First-principles data

formula & space group & case & theory & remark & result \\
\hline
Ag$_2$GaAlO$_4$ (silver gallium aluminum oxide) & P-3m1 & point defect Ga$_{Al}$, chemical potentials set by the host's decomposition products & r²SCAN with HSE06 band edges & - & formation energy with Fermi level at valence band top (charge 0) 0.05 eV \\
Ag$_2$CdO$_4$ (silver cadmium oxide) & I4$_1$/a & point defect Ag$_{Cd}$, chemical potentials set by the host's decomposition products & r²SCAN with HSE06 band edges & - & formation energy with Fermi level at valence band top (charge 0) 0.84 eV; formation energy with Fermi level at valence band top (charge -1) 2.67 eV \\
Bi$_{14}$Mo$_5$O$_{36}$ (bismuth molybdenum oxide) & C2 & point defect O$_{i}$, defect formation energy minimized over growth conditions & r²SCAN with HSE06 band edges & further charges may be stable & formation energy with Fermi level at valence band top (charge 0) 2.03 eV; formation energy with Fermi level at valence band top (charge -1) 3.42 eV; formation energy with Fermi level at valence band top (charge -2) 4.63 eV \\
In$_2$MoO$_4$(TeO$_3$)$_2$ & P2$_1$/c & point defect N$_{O}$, lattice site 4e (0.08, 0.05, 0.33), growth environment where the defect forms most readily & r²SCAN+rVV10 with HSE06 band edges & - & formation energy with Fermi level at valence band top (charge +1) 3.51 eV; formation energy with Fermi level at valence band top (charge 0) 3.57 eV; formation energy with Fermi level at valence band top (charge -1) 5.07 eV \\
KCaF3 & Pnma & Ba on K's site, in the growth that favours it most & r²SCAN with HSE06 band edges & further charges may be stable & formation energy with Fermi level at valence band top (charge +1) -6.87 eV; formation energy with Fermi level at valence band top (charge -1) 11.00 eV \\
Mg$_3$ZrTi$_2$N$_6$ (magnesium zirconium titanium nitride) & C2/m & point defect V$_{N}$, Wyckoff position 8j (0.25, 0.17, 0.27), chemical potential limit giving the lowest defect formation energy & r²SCAN with HSE06 band edges & further charges may be stable; By its imaginary polar vibration the perfect crystal would distort at 0 K, and these numbers are for the undistorted form & formation energy with Fermi level at valence band top (charge +3) -3.00 eV; formation energy with Fermi level at valence band top (charge +2) -2.05 eV; formation energy with Fermi level at valence band top (charge +1) -0.60 eV; formation energy with Fermi level at valence band top (charge 0) 0.91 eV \\
wurtz-stannite Ag$_2$CdSiS$_4$ & - & point defect V$_{Cd}$, defect formation energy minimized over growth conditions & r²SCAN with HSE06 band edges & further charges may be stable & formation energy with Fermi level at valence band top (charge +2) 1.83 eV; formation energy with Fermi level at valence band top (charge 0) 1.73 eV; formation energy with Fermi level at valence band top (charge -1) 1.83 eV; formation energy with Fermi level at valence band top (charge -2) 2.75 eV \\
MgPt$_3$O$_6$ (magnesium platinum oxide) & Cmmm & point defect V$_{Pt}$, 2b position, fractional coordinates 0.5, 0, 0, equilibrated with the material's decomposition products & r²SCAN with HSE06 band edges & further charges may be stable & formation energy with Fermi level at valence band top (charge 0) 2.42 eV; formation energy with Fermi level at valence band top (charge -1) 2.47 eV; formation energy with Fermi level at valence band top (charge -2) 2.70 eV \\
TiSnO4 & Cm & interstitial O, in the growth that favours it most & r²SCAN with HSE06 band edges & further charges may be stable & formation energy with Fermi level at valence band top (charge 0) 3.34 eV; formation energy with Fermi level at valence band top (charge -1) 6.10 eV; formation energy with Fermi level at valence band top (charge -2) 8.07 eV \\
Mg$_2$Al$_2$S$_5$ (magnesium aluminum sulfide) & P-3m1 & point defect Al$_{i}$, defect formation energy minimized over growth conditions & r²SCAN+rVV10 with HSE06 band edges & further charges may be stable & formation energy with Fermi level at valence band top (charge +3) -3.22 eV; formation energy with Fermi level at valence band top (charge +2) -1.65 eV; formation energy with Fermi level at valence band top (charge +1) -0.32 eV \\
Ba3ZnNb2O9 & P-3m1 & F on O's site, site 6i at 0.17 0.83 0.68, in the growth that favours it most & r²SCAN with HSE06 band edges & further charges may be stable & formation energy with Fermi level at valence band top (charge +1) -2.75 eV \\
Na$_8$Ga$_2$O$_7$ (sodium gallium oxide) & P2$_1$/c & point defect Ga$_{i}$, defect formation energy minimized over growth conditions & r²SCAN with HSE06 band edges & - & formation energy with Fermi level at valence band top (charge +3) -5.39 eV; formation energy with Fermi level at valence band top (charge +1) -0.26 eV; formation energy with Fermi level at valence band top (charge 0) 3.64 eV \\
BaBiSbO$_6$ & P-31c & point defect V$_{Ba}$, chemical potentials set by the host's decomposition products & r²SCAN with HSE06 band edges & - & formation energy with Fermi level at valence band top (charge +1) 3.84 eV; formation energy with Fermi level at valence band top (charge -2) 8.40 eV \\
ZnInPS & R3m & V on Zn's site, in the growth that favours it most & r²SCAN with HSE06 band edges & - & formation energy with Fermi level at valence band top (charge +1) 0.34 eV; formation energy with Fermi level at valence band top (charge 0) 1.10 eV; formation energy with Fermi level at valence band top (charge -1) 3.26 eV \\
InAsSe$_3$ & C2/m & point defect Sn$_{As}$, defect formation energy minimized over growth conditions & r²SCAN+rVV10 with HSE06 band edges & further charges may be stable & formation energy with Fermi level at valence band top (charge +1) 0.13 eV; formation energy with Fermi level at valence band top (charge 0) 0.56 eV; formation energy with Fermi level at valence band top (charge -1) 0.95 eV \\
Li$_4$SrP$_2$ (lithium strontium phosphide) & R-3m & point defect Sm$_{Sr}$, defect formation energy minimized over growth conditions & r²SCAN with HSE06 band edges & - & formation energy with Fermi level at valence band top (charge +1) -0.96 eV; formation energy with Fermi level at valence band top (charge 0) 0.67 eV \\